formula; symmetry; functional; unit cell volume (56 atoms) [Å³]; volume per atom [Å³]
Sc2CaO4; Fd-3m; DFT (PBE); 758.8; 13.55